Computed values

Compound	Symmetry	Functional	Remark	Result
IrTi3	Fm-3m	LAK	doubtful: the cells may be in different spin or electronic states, so their differences needn't come from the stated change	density of states within about 0.2 eV of the Fermi level 1.518 states/eV per atom; mean Fermi velocity 2.887 10⁵ m/s
AuMnSe2	Ibam	r2SCAN+rVV10	-	states at Fermi level with spin-orbit coupling 0.08 per eV per atom
MgZrCu	I4mm	DFT (r2SCAN)	-	mean interband ε2 from 800 to 2500 nm 25
ScTaC	Pmmn	DFT (r2SCAN)	metallic, and in good metals electrons carry most of the heat	bulk over shear modulus 1.57; longitudinal sound speed 5.41 km/s; transverse sound speed 3.17 km/s; mean sound speed 3.52 km/s; Debye temperature 421 K; minimum lattice thermal conductivity 1.1 W/(m K)
Co8S13Se3	R3	DFT (r2SCAN)	-	bulk modulus 112 GPa
BaSrZnP2	Cmc21	HSE06 + SOC	-	undoped Seebeck coefficient (a, 600 K) -476 μV/K; undoped Seebeck coefficient (a, 900 K) -382 μV/K; undoped Seebeck coefficient (b, 900 K) 100 μV/K
Cl6CsMgRu	P312	r2SCAN+rVV10	-	energy above hull 52 meV/atom; cohesive energy 3.53 eV/atom; density 2.93 g/cm³
Cl8Fr11H4Rb	P3m1	optB86b-vdW	-	calculated widest gap near the Fermi level 2.564 eV; calculated gap between filled and empty levels 2.564 eV